Calculated properties

crystal	space group	expt.	theory	vibrational entropy at 50 K [J/(mol K)]	vibrational entropy at 100 K [J/(mol K)]	vibrational entropy at 200 K [J/(mol K)]	vibrational entropy at 298 K [J/(mol K)]	vibrational entropy at 600 K [J/(mol K)]	vibrational entropy at 1000 K [J/(mol K)]
Zr5ZnSb3	P63/mcm	-	r2SCAN	26.1	101.7	225.9	308.7	461.7	575.1
YScO2S	P4mm	-	r2SCAN	6.0	25.5	69.5	106.5	184.0	245.5
La2TiVO6	P21/c	-	r2SCAN+U	14	53	139	212	366	489
Ba5Pt2O9	P321	-	r2SCAN	53	147	309	434	688	886
magnesium difluoride (MgF2)	I41/amd	MgF2 (rutile, P42/mnm): standard entropy 57.2 J/(mol K) (298 K)	r2SCAN	2.4	12.0	36.3	58.2	104.7	141.3
K3DySi2O7	P63/mcm	-	r2SCAN	25	90	205	294	484	638
CuAu2F8	P21/c	-	r2SCAN	38	101	212	298	471	606
Zn2Ga2O5	R3m	-	r2SCAN	9.9	42.3	113.4	175.5	311.4	420.3
NaAgPbBr4	Imma	-	r2SCAN+rVV10	87.5	175.7	286.3	353.5	474.6	563.5
quadruple perovskite Cs4Bi2MnCl12	-	-	r2SCAN+U+rVV10	192	410	695	874	1201	1440
LuMoO4Cl	P-1	-	r2SCAN	16.8	53.9	121.1	172.2	277.2	361.9
Tb2Cu(SO4)2(TeO3)2	P-1	-	r2SCAN	36	122	288	422	716	964
potassium pentavanadate (K3V5O14)	P31m	-	r2SCAN	62	169	359	508	832	1093
Ba2TiS4	Pnma	-	r2SCAN+rVV10	40.6	102.2	191.8	253.4	368.9	457.1
Bi6CoO8(SO4)2	C2	-	r2SCAN+U	90	228	450	625	990	1290
Mn2FeWO6	P1	-	r2SCAN+U	15	55	141	213	366	488
La3Ru	Pnma	-	r2SCAN	49.2	104.8	169.6	208.8	278.0	328.8
Ba2CuAsO	P21/m	-	r2SCAN+rVV10	26.5	75.0	145.5	191.5	276.0	339.5
Ti2In5	P4/mbm	-	r2SCAN	33.6	102.9	204.4	270.2	389.2	478.1
Hf6Pd7Al16	Fm-3m	-	r2SCAN	67	244	580	826	1305	1670
La5O2NS4	C2/m	-	r2SCAN	32	110	252	355	553	703
YCrGeO5	Pbam	-	r2SCAN+U	4.8	24.8	79.2	130.4	246.4	342.4
β-brass (CuZn)	Pm-3m	-	r2SCAN	8.4	26.0	54.0	72.4	106.4	131.8
SrMnSbO6	P312	-	r2SCAN+U	17.1	54.0	126.0	188.1	324.0	433.8